compound & space group & method & result \\
\hline
monoclinic K$_4$OsO$_4$ & No. 12 & DFT (r2SCAN) & electric field gradient (EFG) V$_{zz}$ at oxygen nuclei -2.20 ×10²¹ V/m²; magnitude of the O quadrupole coupling constant 1.36 MHz; highest O NQR frequency 0.405 MHz \\
La4CO2S & P2/m & DFT (r2SCAN) & electric field gradient (EFG) V$_{zz}$ at carbon nuclei 0.38 ×10²¹ V/m²; EFG asymmetry parameter η at the C site 0.12; electric field gradient (EFG) V$_{zz}$ at sulfur nuclei 0.91 ×10²¹ V/m²; EFG asymmetry parameter η at the S site 0.84; magnitude of the S quadrupole coupling constant 1.53 MHz; highest S NQR frequency 0.851 MHz \\
RbBaDyBr6 & P-31c & r2SCAN+rVV10 & electric field gradient (EFG) V$_{zz}$ at rubidium nuclei 1.37 ×10²¹ V/m²; EFG asymmetry parameter η at the Rb site 0.00; magnitude of the Rb quadrupole coupling constant 4.42 MHz; highest Rb NQR frequency 2.21 MHz; electric field gradient (EFG) V$_{zz}$ at barium nuclei 5.05 ×10²¹ V/m²; EFG asymmetry parameter η at the Ba site 0.00 \\
monoclinic C$_{12}$H$_{14}$Cl$_2$I$_4$N$_2$Pb & No. 14 & r2SCAN+rVV10 & electric field gradient (EFG) V$_{zz}$ at nitrogen nuclei 1.80 ×10²¹ V/m²; EFG asymmetry parameter η at the N site 0.25; magnitude of the N quadrupole coupling constant 0.888 MHz; highest N NQR frequency 0.721 MHz; electric field gradient (EFG) V$_{zz}$ at lead nuclei -11.1 ×10²¹ V/m²; EFG asymmetry parameter η at the Pb site 0.74 \\
orthorhombic Cu$_2$ZnSnSe$_2$S$_2$ & No. 42 & DFT (r2SCAN) & electric field gradient (EFG) V$_{zz}$ at copper nuclei 2.18 ×10²¹ V/m²; EFG asymmetry parameter η at the Cu site 0.06; magnitude of the Cu quadrupole coupling constant 11.6 MHz; highest Cu NQR frequency 5.80 MHz; electric field gradient (EFG) V$_{zz}$ at zinc nuclei -0.97 ×10²¹ V/m²; EFG asymmetry parameter η at the Zn site 0.57 \\
monoclinic La$_8$CoPt$_2$ & No. 12 & DFT (r2SCAN) & electric field gradient (EFG) V$_{zz}$ at cobalt nuclei -8.57 ×10²¹ V/m²; EFG asymmetry parameter η at the Co site 0.51; magnitude of the Co quadrupole coupling constant 87.1 MHz; highest Co NQR frequency 18.2 MHz \\
hexagonal Ti$_6$IrSn$_2$ & No. 189 & DFT (r2SCAN) & electric field gradient (EFG) V$_{zz}$ at tin nuclei 20.5 ×10²¹ V/m²; EFG asymmetry parameter η at the Sn site 0.03 \\
hexagonal Ni$_6$CuSb & No. 187 & DFT (r2SCAN) & electric field gradient (EFG) V$_{zz}$ at copper nuclei 0.53 ×10²¹ V/m²; EFG asymmetry parameter η at the Cu site 0.27; magnitude of the Cu quadrupole coupling constant 2.82 MHz; highest Cu NQR frequency 1.43 MHz; electric field gradient (EFG) V$_{zz}$ at antimony nuclei -1.77 ×10²¹ V/m²; EFG asymmetry parameter η at the Sb site 0.91 \\
monoclinic Cd(NO$_3$)(OH) & No. 14 & DFT (r2SCAN) & electric field gradient (EFG) V$_{zz}$ at hydrogen nuclei 3.81 ×10²¹ V/m²; EFG asymmetry parameter η at the H site 0.03; magnitude of the H quadrupole coupling constant 0.264 MHz; highest H NQR frequency 0.200 MHz \\
monoclinic LaIrC$_2$ & No. 9 & DFT (r2SCAN) & electric field gradient (EFG) V$_{zz}$ at lanthanum nuclei -4.23 ×10²¹ V/m²; EFG asymmetry parameter η at the La site 0.87; magnitude of the La quadrupole coupling constant 21.1 MHz; highest La NQR frequency 4.14 MHz \\
cubic Y$_6$In$_2$O & No. 225 & DFT (r2SCAN) & electric field gradient (EFG) V$_{zz}$ at yttrium nuclei -5.25 ×10²¹ V/m²; EFG asymmetry parameter η at the Y site 0.00; electric field gradient (EFG) V$_{zz}$ at indium nuclei 0.00 ×10²¹ V/m²; electric field gradient (EFG) V$_{zz}$ at oxygen nuclei 0.00 ×10²¹ V/m² \\
rhombohedral Rb$_2$Ag$_3$PaBr$_{12}$ & No. 166 & r2SCAN+rVV10 & electric field gradient (EFG) V$_{zz}$ at rubidium nuclei 3.02 ×10²¹ V/m²; EFG asymmetry parameter η at the Rb site 0.00; magnitude of the Rb quadrupole coupling constant 9.75 MHz; highest Rb NQR frequency 4.87 MHz; electric field gradient (EFG) V$_{zz}$ at silver nuclei 3.47 ×10²¹ V/m² \\
monoclinic Y$_6$SbP$_3$S$_2$ & No. 12 & DFT (r2SCAN) & electric field gradient (EFG) V$_{zz}$ at antimony nuclei 1.87 ×10²¹ V/m²; EFG asymmetry parameter η at the Sb site 0.39; magnitude of the Sb quadrupole coupling constant 24.5 MHz; highest Sb NQR frequency 7.14 MHz; electric field gradient (EFG) V$_{zz}$ at sulfur nuclei -0.65 ×10²¹ V/m²; EFG asymmetry parameter η at the S site 0.41 \\
K3SmAc2S6 & C2/m & r2SCAN+rVV10 & electric field gradient (EFG) V$_{zz}$ at actinium nuclei 13.7 ×10²¹ V/m²; EFG asymmetry parameter η at the Ac site 0.36 \\
Ba2BiMgO6 & Fm-3m & DFT (r2SCAN) & electric field gradient (EFG) V$_{zz}$ at barium nuclei 0.00 ×10²¹ V/m²; electric field gradient (EFG) V$_{zz}$ at bismuth nuclei 0.00 ×10²¹ V/m²; electric field gradient (EFG) V$_{zz}$ at magnesium nuclei 0.00 ×10²¹ V/m²; electric field gradient (EFG) V$_{zz}$ at oxygen nuclei 7.18 ×10²¹ V/m²; EFG asymmetry parameter η at the O site 0.00; magnitude of the O quadrupole coupling constant 4.45 MHz \\
tetragonal Ti$_4$VRu$_5$ & No. 123 & DFT (r2SCAN) & electric field gradient (EFG) V$_{zz}$ at vanadium nuclei -1.76 ×10²¹ V/m²; EFG asymmetry parameter η at the V site 0.37; magnitude of the V quadrupole coupling constant 2.21 MHz; highest V NQR frequency 0.468 MHz \\
RaCuCmSe3 & Cmcm & r2SCAN+rVV10 & electric field gradient (EFG) V$_{zz}$ at radium nuclei -4.61 ×10²¹ V/m²; EFG asymmetry parameter η at the Ra site 0.22; electric field gradient (EFG) V$_{zz}$ at copper nuclei -1.21 ×10²¹ V/m²; EFG asymmetry parameter η at the Cu site 0.33; magnitude of the Cu quadrupole coupling constant 6.45 MHz; highest Cu NQR frequency 3.28 MHz \\
Rh2IrSn4 & C2/m & DFT (r2SCAN) & electric field gradient (EFG) V$_{zz}$ at rhodium nuclei -3.54 ×10²¹ V/m²; EFG asymmetry parameter η at the Rh site 0.86 \\
orthorhombic ruthenium(IV) oxide & No. 60 & DFT (r2SCAN) & electric field gradient (EFG) V$_{zz}$ at ruthenium nuclei -6.03 ×10²¹ V/m²; EFG asymmetry parameter η at the Ru site 0.42; magnitude of the Ru quadrupole coupling constant 67.1 MHz; highest Ru NQR frequency 19.5 MHz; electric field gradient (EFG) V$_{zz}$ at oxygen nuclei -4.60 ×10²¹ V/m²; EFG asymmetry parameter η at the O site 0.62 \\
orthorhombic TlMnVSe$_3$ & No. 63 & DFT (r2SCAN) & electric field gradient (EFG) V$_{zz}$ at thallium nuclei -6.96 ×10²¹ V/m²; EFG asymmetry parameter η at the Tl site 0.10; electric field gradient (EFG) V$_{zz}$ at manganese nuclei -3.40 ×10²¹ V/m²; EFG asymmetry parameter η at the Mn site 0.76; magnitude of the Mn quadrupole coupling constant 27.1 MHz; highest Mn NQR frequency 7.47 MHz \\
orthorhombic CrCoNiRh & No. 47 & DFT (r2SCAN) & electric field gradient (EFG) V$_{zz}$ at chromium nuclei 1.46 ×10²¹ V/m²; EFG asymmetry parameter η at the Cr site 0.22; magnitude of the Cr quadrupole coupling constant 5.30 MHz; highest Cr NQR frequency 2.67 MHz; electric field gradient (EFG) V$_{zz}$ at cobalt nuclei 1.91 ×10²¹ V/m²; EFG asymmetry parameter η at the Co site 0.32 \\
RbSeS4 & P-1 & r2SCAN+rVV10 & electric field gradient (EFG) V$_{zz}$ at rubidium nuclei -1.93 ×10²¹ V/m²; EFG asymmetry parameter η at the Rb site 0.48; magnitude of the Rb quadrupole coupling constant 6.25 MHz; highest Rb NQR frequency 3.24 MHz; electric field gradient (EFG) V$_{zz}$ at selenium nuclei -60.2 ×10²¹ V/m²; EFG asymmetry parameter η at the Se site 0.46 \\
orthorhombic Zn$_2$(TeO$_3$)Br$_2$ & No. 56 & r2SCAN+rVV10 & electric field gradient (EFG) V$_{zz}$ at tellurium nuclei -45.9 ×10²¹ V/m²; EFG asymmetry parameter η at the Te site 0.10 \\
NaSrHoBr6 & P-31c & r2SCAN+rVV10 & electric field gradient (EFG) V$_{zz}$ at sodium nuclei 0.094 ×10²¹ V/m²; EFG asymmetry parameter η at the Na site 0.00; magnitude of the Na quadrupole coupling constant 0.236 MHz; highest Na NQR frequency 0.118 MHz; electric field gradient (EFG) V$_{zz}$ at strontium nuclei 1.99 ×10²¹ V/m²; EFG asymmetry parameter η at the Sr site 0.00 \\
monoclinic Ag$_2$In$_2$TeSe$_3$ & No. 5 & r2SCAN+rVV10 & electric field gradient (EFG) V$_{zz}$ at silver nuclei 2.39 ×10²¹ V/m²; EFG asymmetry parameter η at the Ag site 0.48; electric field gradient (EFG) V$_{zz}$ at indium nuclei 0.65 ×10²¹ V/m²; EFG asymmetry parameter η at the In site 0.32; magnitude of the In quadrupole coupling constant 12.2 MHz; highest In NQR frequency 2.02 MHz \\
Cs4HTeBr & I4mm & r2SCAN+rVV10 & electric field gradient (EFG) V$_{zz}$ at hydrogen nuclei -0.049 ×10²¹ V/m²; EFG asymmetry parameter η at the H site 0.00; magnitude of the H quadrupole coupling constant 0.0034 MHz; highest H NQR frequency 0.0025 MHz; electric field gradient (EFG) V$_{zz}$ at tellurium nuclei -2.11 ×10²¹ V/m²; EFG asymmetry parameter η at the Te site 0.00 \\
MgCu4P3 & P4/mmm & DFT (r2SCAN) & electric field gradient (EFG) V$_{zz}$ at magnesium nuclei -0.32 ×10²¹ V/m²; EFG asymmetry parameter η at the Mg site 0.00; magnitude of the Mg quadrupole coupling constant 1.53 MHz; highest Mg NQR frequency 0.460 MHz; electric field gradient (EFG) V$_{zz}$ at copper nuclei 1.25 ×10²¹ V/m²; EFG asymmetry parameter η at the Cu site 0.95 \\
orthorhombic Sr$_2$Mo$_2$O$_5$N & No. 47 & r2SCAN+U & electric field gradient (EFG) V$_{zz}$ at strontium nuclei -0.91 ×10²¹ V/m²; EFG asymmetry parameter η at the Sr site 0.54; magnitude of the Sr quadrupole coupling constant 6.74 MHz; highest Sr NQR frequency 1.10 MHz; electric field gradient (EFG) V$_{zz}$ at nitrogen nuclei -3.94 ×10²¹ V/m²; EFG asymmetry parameter η at the N site 0.06 \\
monoclinic Y$_4$Zr$_2$In$_3$N$_3$ & No. 15 & DFT (r2SCAN) & electric field gradient (EFG) V$_{zz}$ at zirconium nuclei 4.23 ×10²¹ V/m²; EFG asymmetry parameter η at the Zr site 0.26; magnitude of the Zr quadrupole coupling constant 18.0 MHz; highest Zr NQR frequency 5.32 MHz \\
trigonal YMg$_3$Al$_8$ & No. 156 & DFT (r2SCAN) & electric field gradient (EFG) V$_{zz}$ at yttrium nuclei 0.73 ×10²¹ V/m²; EFG asymmetry parameter η at the Y site 0.00 \\
NaLiHgSe2 & C2/m & r2SCAN+rVV10 & electric field gradient (EFG) V$_{zz}$ at sodium nuclei 0.69 ×10²¹ V/m²; EFG asymmetry parameter η at the Na site 0.55; magnitude of the Na quadrupole coupling constant 1.73 MHz; highest Na NQR frequency 0.906 MHz; electric field gradient (EFG) V$_{zz}$ at lithium nuclei 0.14 ×10²¹ V/m² \\
cubic double perovskite strontium nickel molybdate & - & r2SCAN+U & electric field gradient (EFG) V$_{zz}$ at strontium nuclei 0.00 ×10²¹ V/m²; electric field gradient (EFG) V$_{zz}$ at nickel nuclei 0.01 ×10²¹ V/m²; EFG asymmetry parameter η at the Ni site 0.00; magnitude of the Ni quadrupole coupling constant 0.039 MHz; highest Ni NQR frequency 0.020 MHz; electric field gradient (EFG) V$_{zz}$ at molybdenum nuclei -0.099 ×10²¹ V/m² \\